First-principles data

formula  symmetry  system  method  remark  result
Ge3Si  P3m1  +2% biaxial strain in the (0001) plane, other dimensions held  r2SCAN  -  energy relative to the unstrained cell 10.27 meV/atom; mean in-plane stress, positive in tension 3.750 GPa
Cu2CdGeSe4  Pc  -  r2SCAN + spin-orbit coupling  The undoped crystal's own electrons and holes change the coefficient by 10 μV/K or more up to 10¹⁸ per cm³ at 300 K, up to 10¹⁹ at 600 K and up to 10²⁰ at 900 K, and the second set's often at heavier doping and lower temperature too. Those values, of which some even have their sign reversed, hang on the gap, and on giving electrons and holes the same relaxation time. r2SCAN usually makes a gap too narrow. HSE06 gives these bands a gap of 0.85 eV  undoped Seebeck coefficient (300 K) -249 μV/K; undoped Seebeck coefficient (600 K) -147 μV/K; undoped Seebeck coefficient (900 K) -122 μV/K
FeNb2O9Pb3  No. 164  -  HSE06  -  largest spin moment on one atom 3.628 μB
GeSe4Sr3  No. 25  -  r2SCAN+rVV10 and r2SCAN  signs depend on the cell's orientation  piezoelectric stress coefficient (e15) 1.02 C/m²; piezoelectric stress coefficient (e24) 0.88 C/m²; piezoelectric stress coefficient (e31) -0.05 C/m²; piezoelectric stress coefficient (e32) 0.00 C/m²; piezoelectric stress coefficient (e33) 0.20 C/m²
rock-salt ScAs  Fm-3m  holes  r2SCAN + spin-orbit coupling  The undoped crystal's own electrons and holes change the coefficient by 10 μV/K or more up to 10²¹ per cm³ at 300 K, up to 10²¹ at 600 K and up to 10²¹ at 900 K, and the second set's often at heavier doping and lower temperature too. Those values, of which some even have their sign reversed, hang on the overlap, and on giving electrons and holes the same relaxation time. r2SCAN can close a real gap. HSE06 gives these bands no gap  highest power factor over relaxation time (600 K) 0.0021 ×10¹⁰ W/(m K² s); highest power factor over relaxation time (900 K) 0.050 ×10¹⁰ W/(m K² s)
TaO2  P-3m1  -  SCAN+rVV10  -  density of states within about 0.2 eV of the Fermi level 0.691 states/eV per atom; mean Fermi velocity 3.178 10⁵ m/s
Na2Ni2PaS4  No. 12  -  r2SCAN  -  largest spin moment within a sphere 0.30 μB
NaSe4TaTl2  No. 121  -  PBEsol  -  elastic constant C33 40.30 GPa; elastic constant C44 3.12 GPa; Poisson's ratio (Hill average) 0.367; longitudinal speed of sound in a polycrystal 2.234 km/s; transverse speed of sound in a polycrystal 1.024 km/s; elastic Debye temperature 113.1 K
ScRhS  F-43m  -  r2SCAN  -  calculated band gap 0.00 eV
GeSi2  No. 141  +2.4% biaxial strain in the (001) plane  Tersoff (force field)  -  energy relative to the unstrained cell 10.75 meV/atom; mean in-plane stress, positive in tension 3.368 GPa
CaGe2Pt  No. 71  -  HSE06 + spin-orbit coupling  -  undoped Seebeck coefficient (a, 300 K) 0 μV/K; undoped Seebeck coefficient (a, 600 K) 0 μV/K; undoped Seebeck coefficient (a, 900 K) 0 μV/K; undoped Seebeck coefficient (b, 300 K) -7 μV/K; undoped Seebeck coefficient (b, 600 K) -13 μV/K; undoped Seebeck coefficient (b, 900 K) -15 μV/K
TiNbC  P-3m1  P-3m1 order with 12% unlike pairs  HSE06  -  density of states within about 0.4 eV of the Fermi level 0.475 states/eV per atom
Pd3S2Sn2  No. 199  -  r2SCAN  -  states at the Fermi level 0.35 per eV per atom
Pd3In4  C2/m  -  SevenNet-0 (machine-learned potential)  -  volume 21.5 Å³ per atom
CdInPS  No. 160  -  r2SCAN+rVV10  without LO-TO splitting  highest zone-center phonon frequency 320 cm⁻¹
Br6IU  No. 12  -  r2SCAN+rVV10  -  electron density of states mass 3.5 m_e; effective density of conduction states at 300 K 1.6e+20 per cm³; distance to the next conduction band of its spin 0.06 eV; distance to the conduction bottom of the other spin 0.31 eV; hole density of states mass 17 m_e; effective density of valence states at 300 K 1.7e+21 per cm³
Ti3VZn4  No. 47  -  r2SCAN  -  mean Bader basin volume (Ti) 12.0 Å³; mean Bader basin volume (V) 13.3 Å³; mean Bader basin volume (Zn) 17.7 Å³
F5NaPt  No. 15  -  r2SCAN  -  cohesive energy with spin-orbit coupling 3.50 eV/atom
C7H6ClNO4S  No. 2  -  r2SCAN+rVV10 shifted to the HSE06 gap  -  onset of direct absorption at 1 per μm 3.88 eV; calculated onset above band gap 0.09 eV; onset of direct absorption at 10 per μm 3.95 eV; direct absorption at 589 nm 0.00 per μm; efficiency of an ideal solar cell 0.5 μm thick by direct absorption 0.1 %
BaBi2O4  C2/m  holes  HSE06 + spin-orbit coupling  -  Seebeck coefficient at 600 K (doping 1e+18 per cm³) 757 μV/K; Seebeck coefficient at 600 K (doping 1e+19 per cm³) 558 μV/K; Seebeck coefficient at 600 K (doping 1e+20 per cm³) 360 μV/K; Seebeck coefficient at 600 K (doping 1e+21 per cm³) 162 μV/K
RbO2  Immm  -  r2SCAN  -  mean electron effective mass 1.80 electron masses
Sb2SrZr  No. 166  -  r2SCAN+rVV10  -  mean interband ε2 from 800 to 2500 nm 17
CuMg2Pd4Sb  No. 166  -  r2SCAN  -  mean Bader basin volume (Mg) 5.4 Å³; mean Bader basin volume (Pd) 20.3 Å³; mean Bader basin volume (Cu) 13.2 Å³; mean Bader basin volume (Sb) 20.1 Å³
Co3O8Te  No. 166  -  r2SCAN+U+rVV10  -  field gradient Vzz (Co) 2.51 ×10²¹ V/m²; quadrupole coupling size (Co) 25.5 MHz; highest NQR line (Co) 4.98 MHz; field gradient Vzz (Te) 11.7 ×10²¹ V/m²; field gradient's asymmetry (Te) 0.00